Calculated properties

## W<sub>2</sub>Ti<sub>3</sub>Si<sub>2</sub>C<sub>7</sub> (#160)
PBEsol+DMFT results
γ<sub>el</sub>: 5.70 mJ/(mol K²)

## ZnNiRhCa<sub>2</sub> (#44)
PBEsol+DMFT results
γ<sub>el</sub>: 5.510 mJ/(mol K²)

## HfMn4As2 (P42/mnm)
PBEsol+DMFT results
γ<sub>el</sub>: 36.176 mJ/(mol K²)

## TaRuCoZn (F-43m), (110) surface, 4.2 Å film
PBEsol+DMFT results
γ<sub>el</sub>: 10.064 mJ/(mol K²)

## RhIr (#187)
PBEsol+DMFT results
γ<sub>el</sub>: 7.348 mJ/(mol K²)

## Ti<sub>6</sub>O (#65), (010)-oriented surface, 8.1 Å film
PBEsol+DMFT results
γ<sub>el</sub>: 37.772 mJ/(mol K²)

## AuRuTi<sub>4</sub> (#123)
PBEsol+DMFT results
γ<sub>el</sub>: 8.730 mJ/(mol K²)

## WCo3 (Pmmn), (100) surface, 8.1 Å film
PBEsol+DMFT results
γ<sub>el</sub>: 35.044 mJ/(mol K²)

## RuSc<sub>6</sub>Te<sub>2</sub> (#189), -2.25% uniaxial strain along [1-100], other dimensions held
PBEsol+DMFT results
γ<sub>el</sub>: 25.713 mJ/(mol K²)

## FeSc<sub>6</sub>Se<sub>2</sub> (#189)
PBEsol+DMFT results
γ<sub>el</sub>: 21.906 mJ/(mol K²)

## AlNb<sub>4</sub>GeC<sub>2</sub> (#187)
PBEsol+DMFT results
γ<sub>el</sub>: 6.784 mJ/(mol K²)

## CoLaBC (#129)
PBEsol+DMFT results
γ<sub>el</sub>: 18.016 mJ/(mol K²)

## Co2Ni2Cu3 (Imm2), -1.5% uniaxial strain along [001]
PBEsol+DMFT results
γ<sub>el</sub>: 120.19 mJ/(mol K²)

## Ni<sub>7</sub>Si (#225), -1.2% uniaxial strain along [111]
PBEsol+DMFT results
γ<sub>el</sub>: 64.848 mJ/(mol K²)

## Al<sub>2</sub>RuSr (#63), on the lattice of SrNiAl2
PBEsol+DMFT results
γ<sub>el</sub>: 6.136 mJ/(mol K²)

## Au<sub>4</sub>Ti (#87), -1% biaxial strain in the (001) plane
PBEsol+DMFT results
γ<sub>el</sub>: 9.095 mJ/(mol K²)

## Ru<sub>4</sub>V<sub>3</sub>Hf (#123)
PBEsol+DMFT results
γ<sub>el</sub>: 50.480 mJ/(mol K²)

## B20 cobalt monosilicide (CoSi) (#198), -1% uniaxial strain along [111]
PBEsol+DMFT results
γ<sub>el</sub>: 0.958 mJ/(mol K²)
experiment: unstrained CoSi (P213): Sommerfeld coefficient = 1.3 mJ/(mol K²)

## NbGeAs (P4/nmm), (100) surface, 10.7 Å film
PBEsol+DMFT results
γ<sub>el</sub>: 4.584 mJ/(mol K²)

## LaPd2GaGe (P4/nmm), (100) surface, 6.5 Å film
PBEsol+DMFT results
γ<sub>el</sub>: 7.815 mJ/(mol K²)

## FeV<sub>5</sub> (#123), on the lattice of Ta5Fe
PBEsol+DMFT results
γ<sub>el</sub>: 40.776 mJ/(mol K²)

## MoV<sub>2</sub>CrN<sub>4</sub> (#164)
PBEsol+DMFT results
γ<sub>el</sub>: 10.232 mJ/(mol K²)

## Al<sub>4</sub>Au<sub>3</sub>Ru (#123)
PBEsol+DMFT results
γ<sub>el</sub>: 8.600 mJ/(mol K²)

## CrZr<sub>6</sub>Sb<sub>2</sub> (#189)
PBEsol+DMFT results
γ<sub>el</sub>: 17.928 mJ/(mol K²)

## VTiHfSe<sub>6</sub> (#8), +3% uniaxial strain along [010]
PBEsol+DMFT results
γ<sub>el</sub>: 49.356 mJ/(mol K²)

## Cu<sub>3</sub>Ti<sub>2</sub>Si (#194)
PBEsol+DMFT results
γ<sub>el</sub>: 33.870 mJ/(mol K²)

## CuCoIrTi (#47)
PBEsol+DMFT results
γ<sub>el</sub>: 21.740 mJ/(mol K²)

## PrCoC2 (Cc)
PBEsol+DMFT results
remark: doubtful: the k-mesh, or the interpolation on it, may be too coarse
γ<sub>el</sub>: 2.232 mJ/(mol K²)

## CuNiRhZr (#47)
PBEsol+DMFT results
γ<sub>el</sub>: 2.976 mJ/(mol K²)

## Co<sub>5</sub>Mn (#123)
PBEsol+DMFT results
γ<sub>el</sub>: 58.548 mJ/(mol K²)

## CoWZrSi<sub>2</sub> (#119), +3% biaxial strain in the (110) plane, other dimensions held
PBEsol+DMFT results
γ<sub>el</sub>: 28.565 mJ/(mol K²)

## InPdRuCd (#216)
PBEsol+DMFT results
γ<sub>el</sub>: 6.116 mJ/(mol K²)